Simulation summary

We ran r2SCAN meta-GGA on ZrSi<sub>2</sub>C<sub>3</sub> (Imm2) and found that its cell volume V is 145.6 Å³ and its number of formula units Z is 2.
We ran r2SCAN meta-GGA on titanium tungsten boride (TiW<sub>3</sub>B<sub>4</sub>) (Pmm2) and found that its cell volume V is 82.29 Å³ and its number of formula units Z is 1.
When Mo<sub>3</sub>Ir<sub>4</sub>Sn<sub>8</sub> intermetallic (P-3m1) is calculated with r2SCAN meta-GGA, the cell volume V is 295.4 Å³ and the number of formula units Z is 1.
When ZrTeSe (P3m1) is calculated with HSE06 hybrid DFT, the unit cell volume (3 atoms) is 91.95 Å³.
We ran PET-OMat-S (machine-learned potential) on cubic LaCoO<sub>3</sub> (Pm-3m) and found that its volume of the conventional unit cell (Z = 1) is 56.60 Å³ and its volume per atom is 11.32 Å³.
When Mg<sub>6</sub>Ga<sub>3</sub>Si<sub>2</sub>Ge (C2) is calculated with BEEF-vdW, the cell volume (24 atoms) is 476.9 Å³.
When magnesium zinc oxide (Mg<sub>5</sub>ZnO<sub>6</sub>) (Cmmm) is calculated with PBE+D4, the unit cell volume is 233.5 Å³ and the number of formula units Z is 2.
We ran SevenNet-0 (machine-learned potential) on strontium zirconium lead oxide (Sr<sub>2</sub>ZrPbO<sub>6</sub>) (P2<sub>1</sub>/c) and found that its cell volume V (20 atoms) is 296.1 Å³.
When rock-salt HfN is calculated with DFT (PBE), the volume of the conventional unit cell is 92.64 Å³ and the number of atoms in the cell is 8.
We ran r2SCAN meta-GGA on Ta4OsFe2Ir (R-3m) and found that its unit cell volume (hexagonal axes, Z = 3) is 370.3 Å³ and its volume per atom is 15.43 Å³.
When NbHf<sub>2</sub>C<sub>2</sub>N (P3m1) is calculated with r2SCAN meta-GGA, the volume of the conventional unit cell (6 atoms) is 71.23 Å³ and the volume per atom is 11.87 Å³.
We ran M06-SX on NaKInGaF<sub>6</sub> (F-43m) and found that its cell volume is 580.4 Å³ and its number of atoms in the cell is 40.
When Sn<sub>3</sub>AsS<sub>2</sub> (I4/mmm) is calculated with r2SCAN meta-GGA, the unit cell volume (Z = 2) is 292.7 Å³ and the volume per atom is 24.39 Å³.
We ran r²SCAN+rVV10 on copper zinc aluminum selenide (CuZn<sub>6</sub>AlSe<sub>8</sub>) (F-43m) and found that its unit-cell volume is 1424 Å³ and its number of atoms in the cell is 64.
When strontium bismuth niobium oxide (SrBiNbO<sub>5</sub>) (P-1) is calculated with r2SCAN meta-GGA, the cell volume is 450.2 Å³ and the number of formula units Z is 4.
We ran DFT (PBEsol) on Nb<sub>2</sub>RuAg intermetallic (P4/mmm) and found that its unit-cell volume is 63.80 Å³ and its number of formula units Z is 1.
We ran r2SCAN meta-GGA on CuIn<sub>2</sub>Si<sub>2</sub>N<sub>5</sub> (Pnma) and found that its conventional cell volume is 498.8 Å³ and its number of atoms in the cell is 40.
We ran HSE06 hybrid DFT on AlSi<sub>7</sub>C<sub>7</sub>N (R3m) and found that its cell volume (hexagonal axes) is 495.4 Å³, its number of atoms in the cell is 48 and its volume per atom is 10.32 Å³.
We ran HSE06 hybrid DFT on Mg<sub>2</sub>Bi<sub>2</sub>AsP (C2) and found that its cell volume is 324.6 Å³ and its number of formula units Z is 2.
We ran DFT (PBEsol) on In5N4Sb (R3m) and found that its unit cell volume (hexagonal axes, 30 atoms) is 550.2 Å³ and its volume per atom is 18.34 Å³.
We ran r2SCAN meta-GGA on Li2Zr3N4 (R-3m) and found that its unit cell volume (hexagonal axes, Z = 3) is 296.2 Å³.
We ran r²SCAN-L on Pd<sub>2</sub>Ni<sub>2</sub>GeSi (P4mm) and found that its conventional cell volume is 79.74 Å³, its number of atoms in the cell is 6 and its volume per atom is 13.29 Å³.
When CaPd<sub>4</sub>GaSn<sub>2</sub> intermetallic (R-3m) is calculated with r2SCAN meta-GGA, the unit cell volume (hexagonal axes, 24 atoms) is 455.3 Å³.
We ran HSE06 hybrid DFT on Li2BaS2 (I4/mmm) and found that its unit cell volume is 201.1 Å³ and its number of formula units Z is 2.